crystal	space group	theory	distance to the convex hull [meV/atom]	cohesive energy (E<sub>coh</sub>) [eV/atom]	electronic density of states at the Fermi level N(E<sub>F</sub>) [per eV per atom]	unrenormalized Sommerfeld coefficient γ<sub>0</sub> [mJ/(mol K²)]	D<sub>calc</sub> [g/cm^3]	formation energy with SOC [eV/atom]
intermetallic RhPtCuIn	F-43m, #216	r²SCAN	25	4.69	0.25	2.36	13.18	-0.325
ordered W<sub>0.75</sub>Mo<sub>0.25</sub>B	Imm2, #44	r²SCAN	0.0	7.21	0.29	1.36	13.88	-0.402